Calculated properties

- SnPtS (space group Pca21, No. 29): r2SCAN maximum longitudinal piezoelectric stress coefficient 0.23 C m⁻², max. longitudinal piezo coefficient d 1.6 pC/N, maximum shear piezoelectric response d_shear 2.9 pC/N, absolute value of the hydrostatic piezoelectric modulus d_h 0.6 pC/N, highest longitudinal piezoelectric coefficient g 7.6 mV m/N, maximum thickness-mode electromechanical coupling coefficient k_t² 0.1 %
- non-crystalline Mo51Si49: r2SCAN (remark: a learned potential made the glass; this method failed its lab check) total thermal conductivity κ at room temperature 4.23 W/m-K, electronic contribution to the thermal conductivity at room temperature 3.58 W/m-K, κ_lat at room temperature 0.65 W/m-K
- AlTa2B (space group P63/mmc, No. 194): r2SCAN volume-normalized absorption cross section of a small nanosphere in water (400–700 nm) 13 μm²/μm³, volume-normalized absorption cross section of a small nanosphere in water (700–1350 nm) 5.7 μm²/μm³
- CrHfP (space group Pnma, No. 62): r2SCAN Hf-site V_zz 6.06 ×10²¹ V/m², asymmetry parameter η of the Hf EFG tensor 0.97, Hf quadrupolar coupling constant C_Q (absolute value) 494 MHz, position of the highest-frequency peak in the hafnium NQR spectrum 95.0 MHz, Cr-site V_zz 1.64 ×10²¹ V/m², asymmetry parameter η of the Cr EFG tensor 0.69
- InMn2Ti3 (space group P4/mmm, No. 123): r2SCAN density 6.79 g cm⁻³, energy above the lowest-energy combination of other phases 46 meV/atom, atomization energy per atom 3.99 eV/atom, N(E_F) 0.40 per eV per atom
- GaAgK2F6 (space group Fm-3m, No. 225): r2SCAN r²SCAN energy gap without spin-orbit interaction 2.84 eV
- Rb2PtTe2 (space group Immm), at 300 K: r²SCAN+rVV10 frequency at which the normalised accumulated lattice thermal conductivity for 100 nm crystallites reaches 50% 37 1/cm, frequency at which the normalised accumulated lattice thermal conductivity for 100 nm crystallites reaches 90% 79 1/cm
- CaRh2O4 (space group Pnma), at 300 K: r2SCAN median velocity of phonons carrying heat along the worst-conducting direction 2.5 km/s, median lifetime of the phonons responsible for heat conduction along the hardest heat-flow direction 10 ps
- BiNa2SbSe4 (space group Cm, No. 8): r²SCAN, of the electrons alone, at long wavelengths n_max − n_min 0.885, n 3.052
- Ir2CuAl (space group P4mm): HSE06 (remark: without LO-TO splitting) top zone-centre optical mode 342 1/cm
- Zn2Cu2Sc (space group I4/mmm, No. 139): r2SCAN volume-normalized absorption cross section of a small nanosphere in water (400–700 nm) 23 μm²/μm³, volume-normalized absorption cross section of a small nanosphere in water (700–1350 nm) 2.8 μm²/μm³
- cubic germanium monotelluride (space group Fm-3m, No. 225): r²SCAN+D4 unit-cell edge length a 5.949 Å [observed: a = 6.01 Å (β, rock-salt, high-temperature phase, stable above 630-700 K)]
- Re4Si7 (space group Cm, No. 8), electrons as charge carriers: HSE06 with spin–orbit coupling maximum S²σ/τ at room temperature 9.2 ×10¹⁰ W/(m K² s), maximum S²σ/τ at 600 K 23 ×10¹⁰ W/(m K² s), maximum S²σ/τ at 900 K 37 ×10¹⁰ W/(m K² s)
- CoMgSi2 (space group Cmcm, No. 63): r2SCAN CIELAB lightness L* 76, CIELAB red-green coordinate a* -3, CIELAB b* 1, CIELAB chroma C* 3
- TiZrCSb (space group P-3m1, No. 164): r2SCAN free-carrier plasma frequency 4.43 eV, Fermi velocity v_F (rms) 4.34 ×10⁵ m/s, resistivity–mean free path product (ρλ) 11.7 ×10⁻¹⁶ Ω m², plasma frequency along the direction where it is lowest 3.57 eV, maximum plasma energy ħω_p 4.80 eV, resistivity × MFP along the best axis 9.72 ×10⁻¹⁶ Ω m²
- Tl2Cu2SiGeSe8 (space group C2, No. 5), constrained to the Cu2In2SiGeSe8 lattice: HSE06 theoretical minimum vertical band gap 1.243 eV
- CdSe0.8125Te0.1875–GaAs0.1875Sb0.8125 heterointerface grown on GaSb(110): HSE06 with spin–orbit coupling (remark: this method failed a lab check: barrier for electrons) ΔE_c (GaAs0.1875Sb0.8125 relative to CdSe0.8125Te0.1875) 0.244 eV
- TiZrHfS6 (space group R3, No. 146): optB88-vdW V/N 21.2 Å3/atom
- Pt4Pd5Rh (space group C2/m, No. 12): r2SCAN volume scaling exponent of the magnetic moment 4.95, modulus of hydrostatic compression 212 GPa
- CrB-type HfAl (space group Cmcm), (010) surface, ending in Al over Hf: r2SCAN tensile surface stress τ averaged over in-plane directions 2.2 N/m
- Ga2CoMn (space group P4/mmm, No. 123): r2SCAN bare intraband plasma frequency ħω_p 3.18 eV, lowest principal unscreened plasma frequency 2.34 eV, lowest volume plasmon energy E_p 16.05 eV, solar-weighted absorptance of an optically thick sample 45 %, visible light transmittance of a 10 nm film 19 %, hyperbolic window width 0.00 eV
- PdV2Te6 (space group C2/m): r²SCAN+rVV10 ρ × λ (worst axis) 55.2 ×10⁻¹⁶ Ω m²
- ScRbGeBr6 (space group P312, No. 149): HSE06 theoretical band gap 3.79 eV
- V3Mn (space group R-3m): r²SCAN with spin–orbit coupling magnetic anisotropy energy density 0.65 MJ/m³, magnetocrystalline anisotropy energy 0.070 meV per magnetic atom
- C9H18Cl2N6OS (space group P-1, No. 2): r²SCAN+rVV10 m_e* at 4° from [11−1] 1.7 m₀, m_e* at 9° from [1−1−1] 5.9 m₀
- MoS3 (space group Imma): GFN1-xTB (tight binding) V/N 19.4 Å3/atom
- PtPdIrRh (space group R3m, No. 160): r2SCAN number of electrons in occupied 4d states per Rh atom 8.1, centre of gravity of the occupied Rh 4d states with respect to the Fermi energy -3.19 eV, number of electrons in occupied 5d states per Ir atom 7.8, centre of gravity of the occupied Ir 5d states with respect to the Fermi energy -3.74 eV, number of electrons in occupied 4d states per Pd atom 9.2, centre of gravity of the occupied Pd 4d states with respect to the Fermi energy -2.87 eV
- GaNiV4 (space group Cmmm, No. 65), constrained to the V4AuGa lattice: HISS (remark: doubtful: the cell isn't fully relaxed) theoretical band gap 0.00 eV
- GaMgAgTe3 (space group C2221, No. 20): G₀W₀@r²SCAN (with r²SCAN's spin-orbit coupling added) theoretical E_g^dir (G0W0+SOC) 1.83 eV, theoretical difference between the direct and fundamental band gaps (G0W0+SOC) 0.00 eV
- SnSr2 (space group Pnma, No. 62): r²SCAN with spin–orbit coupling (remark: The undoped crystal's own electrons and holes change the coefficient by 10 μV/K or more up to 10¹⁸ per cm³ at 600 K and up to 10¹⁹ at 900 K, and the second set's often at heavier doping and lower temperature too. Those values, of which some even have their sign reversed, hang on the gap, and on giving electrons and holes the same relaxation time. r2SCAN usually makes a gap too narrow. HSE06 gives these bands a gap of 0.57 eV) intrinsic carrier concentration at room temperature 6.3e+14 per cm³, intrinsic carrier concentration at 600 K 2.9e+17 per cm³, intrinsic carrier concentration at 900 K 3.8e+18 per cm³
- In3AuBa2 (space group Cm, No. 8), (001)-plane biaxial strain: -3%: CHGNet 0.3.0 (machine-learned potential) lowest zone-center optical phonon frequency (negative if imaginary) 31.11 1/cm
- Ge2BiSbSe5 (space group R3m, No. 160): HSE12+SOC (remark: doubtful: the gap is so narrow that the bands may be crossed or inverted) theoretical band gap 0.04 eV